NiCrTe4 (space group C2/m) was studied in r2SCAN+rVV10, where its number of electrons in occupied 5p states per Te atom equals 4.2 and its EF-referenced center of mass of the occupied Te 5p partial DOS equals -3.03 eV.